First-principles data

Crystal; Space group; Case; Theory; Remark; Result; measured
orthorhombic Cu8Rh3Sr3; Immm; -; r²SCAN; -; "interband ε2 (0.5 eV) 60; interband ε2 (0.75 eV) 39; interband ε2 (1 eV) 29; interband ε2 (1.25 eV) 26; interband ε2 (1.5 eV) 24; interband ε2 (2 eV) 17"; -
orthorhombic Sn6PdSr2; Amm2; -; r²SCAN; -; "mean Bader charge (Sr) 1.38 e; mean Bader charge (Pd) -0.95 e; mean Bader charge (Sn) -0.30 e"; -
anatase-type SnO2; I4_1/amd; using the ZrO2 cell parameters; LDA; -; hole mass (harmonic mean over directions) 4.778 m_e; -
tetragonal NiCo5; P4/mmm; -; PET-OMat-S (machine-learned potential); -; lowest optical phonon at the zone centre (negative if imaginary) 112.0 cm⁻¹; -
K2NiF4-type CoLa2O4; -; -; r²SCAN; -; "largest atomic moment 2.35 μB; magnetisation 0.00 T; lead of parallel spins over the best other order -80 meV per magnetic atom"; CoLa2O4 (phase not stated): ordered moment 2.9 μB (single crystal, for Co, same in both magnetic phases, not corrected for zero-point reduction, neutron diffraction)
cubic BiBa2TeO6; Fm-3m; -; r²SCAN; -; "mean Bader charge (Ba) 1.61 e; mean Bader charge (Bi) 1.90 e; mean Bader charge (Te) 2.80 e; mean Bader charge (O) -1.32 e"; -
rhombohedral SrGe4; R-3m; -; r2SCAN+rVV10; -; formation energy -0.33 eV/atom; -
hexagonal MgLiCsBr4; P6_3; -; r²SCAN; -; formation energy -1.80 eV/atom; -
Sr2RuSi; R3m; -; r2SCAN+rVV10; -; magnetic moment 0.00 μB/atom; -
monoclinic Sn9TiO20; C2/m; Sn_{i} center; DD-RSH-CAM; further charges may be stable; "transition level above valence band (+4/+3) 3.08 eV; transition level below conduction band (+4/+3) 1.39 eV"; -
monoclinic Cd2HgSe3; Cc; N_{Se} center, 4a site (0.37, 0.25, 0.63), most favorable growth conditions for the defect; r2SCAN+rVV10 with HSE06 band edges; -; formation energy with Fermi level in mid gap 3.93 eV; -
cubic Sn2Er2O7; Fd-3m; -; r²SCAN; 4f levels left out; "energy above hull 0.0 meV/atom; density 8.25 g/cm³; formation energy with spin-orbit coupling -2.862 eV/atom"; -
cubic FeTc2Si; Fm-3m; -; PBEsol+DMFT at 600 K with a fixed double counting, paramagnetic; -; "paramagnet's gap by DMFT 0.0 eV; largest instantaneous local moment along one axis by DMFT 2.53 μB; paramagnet's largest lasting local moment along one axis by DMFT 2.23 μB"; -
rhombohedral Al2PSb; R3m; -; HSE; -; "computed widest gap near the Fermi level 1.054 eV; computed gap between filled and empty levels 1.054 eV"; -
rhombohedral Au4Th3; R-3; -; r²SCAN; -; "permittivity at 633 nm (ε1) -8.9; permittivity at 633 nm (ε2) 18"; -
rhombohedral AuZrHfC; R3m; -; r²SCAN; -; volume 16.7 Å³/atom; -
triclinic RbH3As4O12; P1; -; r²SCAN; -; "electrons per atom (filled shells, Rb 4p) 6.0; band centre from the valence band top (filled shells, Rb 4p) -7.36 eV; electrons per atom (filled shells, H 1s) 0.3; band centre from the valence band top (filled shells, H 1s) -6.16 eV; electrons per atom (filled shells, As 4s) 0.6; band centre from the valence band top (filled shells, As 4s) -9.40 eV"; -
monoclinic P3O7; Cc; -; r2SCAN+rVV10; -; bulk modulus 41 GPa; -
Heusler SnVNi2; -; -; GGA-PBEsol; in its own antiferromagnetic order; magnetic moment 0.00 μB/atom; -
tetragonal Ni2YbP2; I4/mmm; -; r²SCAN; -; resistivity times mean free path along worst axis 13.5 ×10⁻¹⁶ Ω m²; -
V3CrB4; Pmm2; -; r²SCAN; -; "electrons per atom (filled shells, V 3d) 3.9; band centre from the Fermi level (filled shells, V 3d) -2.72 eV; electrons per atom (filled shells, Cr 3d) 5.2; band centre from the Fermi level (filled shells, Cr 3d) -2.76 eV; electrons per atom (filled shells, B 2p) 2.6; band centre from the Fermi level (filled shells, B 2p) -4.86 eV"; -
Sr2LaCu3O7; Pmmm; -; r²SCAN; -; "quadrupole coupling size (La) 84.2 MHz; highest NQR line (La) 18.0 MHz"; -
orthorhombic NiMoGe; Pnma; -; r²SCAN; -; resistivity times mean free path along worst axis 49.9 ×10⁻¹⁶ Ω m²; -
RbTl2Ni2F7; I4/mmm; -; r2SCAN+U; -; "electron mass (in the ab plane) 0.72 m_e; electron mass (along c) 26 m_e"; -